Calculated properties

Calculations on Bi3W (space group P3m1, trigonal) with r2SCAN+rVV10 yield a decomposition energy ΔEd (compound minus competing phases) of 49 meV/atom. With r2SCAN meta-GGA, we obtain for Al2Ga3N5 (space group Cmc21, orthorhombic) a decomposition energy ΔEd (compound minus competing phases) of 3 meV/atom. Calculations on BiSbSe4 (space group P-1, triclinic) with r2SCAN+rVV10 yield a decomposition energy ΔEd (compound minus competing phases) of 10 meV/atom. Calculations on ScBi6La17O36 (space group P1, triclinic) with r2SCANh (remark: with spin-orbit coupling) yield a decomposition energy ΔEd (compound minus competing phases) of 92 meV/atom.